According to SevenNet-0 (machine-learned potential), LaRu4Y (F-43m) has a lowest optical phonon frequency at Γ (imaginary shown as negative) of -81.37 cm^-1.
According to HSE, Nb6PdTa (Pm-3) has a lowest optical phonon frequency at Γ (imaginary shown as negative) of 104.4 cm^-1.
According to PET-OMAD-S (machine-learned potential), Ga3InZn (Cm) has a lowest optical phonon frequency at Γ (imaginary shown as negative) of 39.82 cm^-1.
According to GGA-PBEsol, CaCu (Cmcm) (on the lattice of CaAu) has a lowest optical phonon frequency at Γ (imaginary shown as negative) of 114.7 cm^-1.
According to GGA-PBEsol, LaO9Sr3Y3 (R3) (lattice parameters set to Ba3LaY3O9 values) has a lowest optical phonon frequency at Γ (imaginary shown as negative) of 27.66 cm^-1, a mean clamped-ion dielectric constant of 4.016, a n_avg (long-wavelength limit, mean over directions) of 2.004 and an optical birefringence (extraordinary minus ordinary) of 0.016.
At the MACE-MPA-0 (machine-learned potential) level, Pt3Ni5 (I-4m2) shows a lowest optical phonon frequency at Γ (imaginary shown as negative) of 90.04 cm^-1.
According to PET-OMAD-S (machine-learned potential), ordered Ca0.2Sr0.8 (R-3m) has a lowest optical phonon frequency at Γ (imaginary shown as negative) of 72.15 cm^-1.
According to SevenNet-l3i5 (machine-learned potential), BBaIr2P (I4mm) has a lowest optical phonon frequency at Γ (imaginary shown as negative) of 71.39 cm^-1.
According to GGA-PBEsol, MnPd2Sc4Zn (R-3m) has a lowest optical phonon frequency at Γ (imaginary shown as negative) of 90.98 cm^-1.
At the PET-OMAD-S (machine-learned potential) level, Al2Ga3N6Y (P-4m2) shows a lowest optical phonon frequency at Γ (imaginary shown as negative) of 51.66 cm^-1.
According to PET-MAD-S 1.6 (machine-learned potential), AgCdCuSe2SiTe2 (P1) has a lowest optical phonon frequency at Γ (imaginary shown as negative) of 36.87 cm^-1.
At the GGA-PBEsol level, CaO3Sn (Cmcm) (uniaxially strained by +1% along [100]) shows a lowest optical phonon frequency at Γ (imaginary shown as negative) of 83.99 cm^-1, a mean clamped-ion dielectric constant of 4.368 and a n_avg (long-wavelength limit, mean over directions) of 2.090.
According to GGA-PBEsol, CoNa2O2 (R-3m) has a lowest optical phonon frequency at Γ (imaginary shown as negative) of 105.6 cm^-1.
According to PET-OMat-S+D3(BJ) (machine-learned potential), ZrS3 (P21/m) has a lowest optical phonon frequency at Γ (imaginary shown as negative) of 73.78 cm^-1.
According to GGA-PBEsol, Rb2SO2F4 (I4/mmm) has a lowest optical phonon frequency at Γ (imaginary shown as negative) of 72.98 cm^-1, a mean clamped-ion dielectric constant of 2.185, a n_avg (long-wavelength limit, mean over directions) of 1.478 and an optical birefringence (extraordinary minus ordinary) of 0.004.
At the GGA-PBEsol level, Nb4MoC2N3 (P-6m2) shows a lowest optical phonon frequency at Γ (imaginary shown as negative) of 109.7 cm^-1, an e-ph resistivity at 300 K (I ∥ ab) of 19.77 micro-ohm cm, a c-axis electron-phonon resistivity at 300 K of 56.06 micro-ohm cm, an EPC constant λ of 0.245 and an electron mean free path at 300 K of 7.761 nm.
At the GGA-PBEsol level, LaPdSi (P-6m2) (uniaxially strained by +2.4% along [1-100]) shows a lowest optical phonon frequency at Γ (imaginary shown as negative) of 100.3 cm^-1.
According to HSE, YCuGa5 (P4/mmm) has a lowest optical phonon frequency at Γ (imaginary shown as negative) of 69.97 cm^-1.
According to r²SCAN, ordered Cs2CaTe1.5S0.5 (Cm) (shear strain of +3% between the [001] and [010] directions) has a lowest optical phonon frequency at Γ (imaginary shown as negative) of 22.07 cm^-1, a mean clamped-ion dielectric constant of 3.576 and a n_avg (long-wavelength limit, mean over directions) of 1.891.
At the HSE level, ScRuCo2C (P4/mmm) (+1% biaxial strain in the (001) plane) (remark: doubtful) shows a lowest optical phonon frequency at Γ (imaginary shown as negative) of 159.7 cm^-1.
At the GGA-PBEsol level, AsBi2Mg4O12P (Amm2) (at 1.5 gigapascals) shows a lowest optical phonon frequency at Γ (imaginary shown as negative) of -53.57 cm^-1, a mean clamped-ion dielectric constant of 3.669 and a n_avg (long-wavelength limit, mean over directions) of 1.916.
At the MACE-MPA-0 (machine-learned potential) level, CoFeNbSi (F-43m) shows a lowest optical phonon frequency at Γ (imaginary shown as negative) of 195.6 cm^-1.
At the GGA-PBEsol level, PdCu6Zn (P4/mmm) shows a lowest optical phonon frequency at Γ (imaginary shown as negative) of 108.0 cm^-1, an e-ph resistivity at 300 K (I ∥ ab) of 4.128 micro-ohm cm, a c-axis electron-phonon resistivity at 300 K of 3.497 micro-ohm cm, an EPC constant λ of 0.155 and an electron mean free path at 300 K of 24.32 nm.
At the GGA-PBEsol level, GaSnZn4 (Pmmm) shows a lowest optical phonon frequency at Γ (imaginary shown as negative) of 33.86 cm^-1.
According to GGA-PBEsol, Sn3Ge8Pb (P3m1) has a lowest optical phonon frequency at Γ (imaginary shown as negative) of 24.46 cm^-1.
At the GGA-PBEsol level, CoAg5 (Cmmm) (remark: not the ground state) shows a lowest optical phonon frequency at Γ (imaginary shown as negative) of 103.1 cm^-1.
At the r²SCAN level, CoTi2 (I4/mcm) (lattice parameters set to Zr2Co values) shows a lowest optical phonon frequency at Γ (imaginary shown as negative) of -52.76 cm^-1.
At the GFN1-xTB (tight binding) level, ordered In0.5Ga0.5As0.5P0.5 (P-4m2) (under uniaxial strain of +1.5% in the [001] direction, other dimensions fixed) shows a lowest optical phonon frequency at Γ (imaginary shown as negative) of 35.31 cm^-1.
According to r²SCAN, CSiSnZr (P3m1) has a lowest optical phonon frequency at Γ (imaginary shown as negative) of 17.73 cm^-1.
At the r²SCAN level, ordered In0.25Al0.75Sb0.25As0.75 (P3m1) (-3% equibiaxial strain in (10-10)) shows a lowest optical phonon frequency at Γ (imaginary shown as negative) of 34.42 cm^-1.
At the HSE level, In2Pd (I4/mcm) (-1.6% equibiaxial strain in (100)) shows a lowest optical phonon frequency at Γ (imaginary shown as negative) of 73.98 cm^-1.
At the HSE level, Hf3TiRh4P4 (P-43m) (on the lattice of Hf3TiRh4As4) shows a lowest optical phonon frequency at Γ (imaginary shown as negative) of 107.0 cm^-1.